Simulation summary

compound  symmetry  functional  remark  result
Sc₆RuBi₂  No. 189  r2SCAN  -  ruthenium electric field gradient (Vzz) 8.69 ×10²¹ V/m²; Ru quadrupolar asymmetry parameter ηQ 0.09; unsigned quadrupole coupling constant (QCC) of Ru 96.7 MHz; highest NQR transition frequency for Ru 29.0 MHz; bismuth electric field gradient (Vzz) -1.53 ×10²¹ V/m²; Bi quadrupolar asymmetry parameter ηQ 0.35
Co(0001) in contact with GaN(101̄0)  -  r²SCAN+rVV10  this method failed its lab check  work of separation W_sep 2.28 J/m^2; adhesion energy Wad (capped at twice the metal's surface energy) 2.28 J/m^2; equilibrium wetting angle θeq 96 °
C₁₅H₁₁Br₂MnN₃  No. 15  r²SCAN+rVV10  -  E_above_hull 187 meV atom⁻¹; E_coh 5.18 eV atom⁻¹; volumetric mass density 2.08 g cm⁻³
kieserite-type MnSeO₄·H₂O  -  r²SCAN+U  -  single-crystal elastic constant C11 107 GPa; single-crystal elastic constant C12 47.9 GPa; single-crystal elastic constant C13 29.1 GPa; single-crystal elastic constant C22 61.3 GPa; single-crystal elastic constant C23 22.5 GPa; single-crystal elastic constant C33 57.1 GPa
Cs₂CmF₆  No. 164  r²SCAN shifted to the HSE06 gap  -  theoretical excess of the optical onset over the energy gap 0.93 eV; photon energy at which the direct absorption coefficient reaches 10 μm⁻¹ 4.28 eV; direct-transition absorption coefficient α(589 nm) 0.00 per μm; ideal solar cell efficiency η (thickness L = 0.5 μm, direct absorption) 1.6 %
BaCaSi  No. 62  HSE06  -  theoretical bandgap 0.64 eV
AuSnIrS₃  No. 63  r2SCAN  -  450 nm reflectance 42 %; 550 nm reflectance 40 %; 633 nm reflectance 39 %; 650 nm reflectance 38 %
HfZr₃Nb₄N₄  No. 107  MACE-MPA-0 (machine-learned potential)  -  minimum optical phonon frequency ω_min at the Γ point (imaginary modes negative) 102.3 cm-1